We ran PBE+D3 on Mg2N4SiSn (space group I-4) and found that its conduction-band effective mass is 0.27 m₀.